Calculated properties

| formula | symmetry | method | result |
|---|---|---|---|
| Zn4Pd | Cmmm, No. 65 | r²SCAN | cell volume V 142.3 Å³; number of formula units Z 2 |
| SnGe2Si9 | Cm | GGA-PBEsol | cell volume V (Z = 2) 515.2 Å³ |
| AlPt2HfCa | I-4m2, No. 119 | PET-OMAD-S (machine-learned potential) | cell volume V (Z = 2) 202.8 Å³ |
| Sn3ZnCs2Se8 | P2_12_12_1, No. 19 | rev-vdW-DF2 | cell volume V (56 atoms) 1818 Å³ |
| Ir3Mo7 | P3m1, No. 156 | GGA-PBEsol | cell volume V (10 atoms) 149.4 Å³ |
| BaCuSn | C2/m | GGA-PBEsol | cell volume V (12 atoms) 340.1 Å³ |
| NiO | P4_2/mmc, No. 131 | PET-OMAD-S (machine-learned potential) | cell volume V (4 atoms) 38.08 Å³; volume per atom 9.520 Å³ |
| Sc2InN3 | P-3m1 | GGA-PBE | cell volume V (Z = 1) 72.20 Å³ |
| WNaO3 | Pm-3m, No. 221 | GGA-PBEsol | cell volume V 58.05 Å³; number of atoms in the cell 5 |
| HgCdSb2S4Cl2 | Pmn2_1, No. 31 | PET-OMat-S+D3(BJ) (machine-learned potential) | cell volume V (20 atoms) 464.9 Å³ |
| Mo2CGe | P6_3/mmc, No. 194 | AM05 | cell volume V (Z = 2) 103.8 Å³ |
| C40 MoSi2 | - | PET-MAD-S 1.6 (machine-learned potential) | cell volume V 119.1 Å³; number of formula units Z 3 |
| PbYNa | F-43m, No. 216 | r²SCAN | cell volume V 387.4 Å³; number of atoms in the cell 12; volume per atom 32.28 Å³ |
| K2PuSbTe4 | P2/m | r²SCAN+rVV10 | cell volume V 287.5 Å³; number of formula units Z 1; volume per atom 35.94 Å³ |
| MoAs2 | C2/m, No. 12 | r²SCAN | cell volume V (Z = 4) 203.5 Å³; volume per atom 16.96 Å³ |
| AlB5As6 | Pm, No. 6 | PET-OMat-S (machine-learned potential) | cell volume V 185.9 Å³; number of formula units Z 1 |